{"compound": "orthorhombic dinickel silicide", "space_group": "Pnma", "method": "G0W0 from r²SCAN", "τe at 2 eV (G₀W₀) [fs]": 7.5, "hot-electron inelastic mean free path at 2 eV calculated with G0W0 [nm]": 3.8, "hot-electron inelastic mean free path at 5 eV calculated with G0W0 [nm]": 1.6, "G0W0 hole lifetime at 2 eV [fs]": 5.0, "hole λ_inel (2 eV, G₀W₀) [nm]": 0.5}
{"compound": "LiZr4S7", "space_group": "P-3m1", "system": "start: r²SCAN", "method": "G0W0 from r²SCAN", "τe at 2 eV (G₀W₀) [fs]": 1.9, "hot-electron inelastic mean free path at 2 eV calculated with G0W0 [nm]": 0.6, "hot-electron inelastic mean free path at 5 eV calculated with G0W0 [nm]": 0.6}